- In₂GaBSb₄ (Pm, No. 6): PET-OMat-S (machine-learned potential) unit-cell volume (Z = 1) 236.4 Å³
- Sc₄PdPt₃ (R3̄m, No. 166): MACE-MPA-0 (machine-learned potential) unit-cell volume (hexagonal axes, 24 atoms) 430.6 Å³, volume per atom 17.94 Å³
- MgZnO2 (P4/mmm): DFT-PBE unit-cell volume (4 atoms) 39.84 Å³, volume per atom 9.961 Å³
- AlRhPdZn (F-43m): DFT-r2SCAN unit-cell volume 217.3 Å³, number of formula units Z 4
- LiGdSe₂ (R3̄m, No. 166): PET-OMat-S+D3(BJ) (machine-learned potential) unit-cell volume (hexagonal axes) 269.8 Å³, number of formula units Z 3
- Ca₂IrO₄ (P6̄2m, No. 189): DFT-r2SCAN unit-cell volume (Z = 3) 252.0 Å³
- Ru₅Mo₃ (P4/mmm, No. 123): DFT-PBEsol unit-cell volume (8 atoms) 115.9 Å³, volume per atom 14.49 Å³
- InAlSb2 (R3m): DFT-PBEsol unit-cell volume (hexagonal axes) 382.5 Å³, number of atoms in the cell 12
- Mo₂GaC MAX phase: AM05 unit-cell volume (8 atoms) 103.6 Å³
- Li₂ZnBr₄ (lithium zinc bromide) (Pmn2₁, No. 31): r²SCAN+rVV10 unit-cell volume (Z = 2) 371.8 Å³, volume per atom 26.56 Å³
- NiCu (Pm3̄m, No. 221): DFT-r2SCAN unit-cell volume 21.89 Å³, number of formula units Z 1
- CuBiTe (Pmn2₁, No. 31): SevenNet-0 (machine-learned potential) (remark: doubtful: it relaxed to a cell whose proportions differ from the given one's by over 8%) unit-cell volume (Z = 2) 153.5 Å³
- AsTe₃ (R3̄m, No. 166): r²SCAN+rVV10 unit-cell volume (hexagonal axes, Z = 3) 342.1 Å³
- CrOCl (Pmmn): r²SCAN+rVV10 unit-cell volume 94.26 Å³, number of formula units Z 2
- AuIn₂Sn (I4̄m2, No. 119): DFT-PBEsol unit-cell volume 182.9 Å³, number of formula units Z 2
- Pb₃SnSeSTe₂ (Cm, No. 8): SevenNet-0 (machine-learned potential) unit-cell volume 504.5 Å³, number of formula units Z 2